{"compound": "LaZn₂SnAs", "space_group": "P4/nmm", "method": "PET-OMat-S (machine-learned potential)", "unit cell volume (10 atoms) [Å³]": 226.9, "volume per atom [Å³]": 22.69}
{"compound": "Na6CdSn2", "space_group": "C2/m", "method": "MACE-MPA-0 (machine-learned potential)", "cell volume (18 atoms) [Å³]": 533.5}
{"compound": "GaN", "space_group": "P-6m2", "method": "r2SCAN+rVV10", "unit cell volume [Å³]": 52.56, "number of formula units Z": 2}
{"compound": "B₆P", "space_group": "R3̄m", "method": "HSE06", "volume of the conventional unit cell (hexagonal axes) [Å³]": 362.9, "number of formula units Z": 6, "volume per atom [Å³]": 8.640}
{"compound": "Ba₄Ag₂N", "space_group": "P2₁/m", "method": "r²SCAN", "cell volume [Å³]": 561.0, "number of formula units Z": 2, "volume per atom [Å³]": 40.07}
{"compound": "TiVO3", "space_group": "R3c", "method": "PBE+U", "cell volume V (hexagonal axes) [Å³]": 320.7, "number of atoms in the cell": 30}
{"compound": "La₂SnCl₂", "space_group": "R3̄m", "method": "HSE06+D3", "volume of the conventional unit cell (hexagonal axes, 15 atoms) [Å³]": 498.8}
{"compound": "LaScAl₂O₆", "space_group": "R3", "method": "MACE-MPA-0+D3(BJ) (machine-learned potential)", "volume of the unit cell (hexagonal axes, 30 atoms) [Å³]": 313.9, "volume per atom [Å³]": 10.46}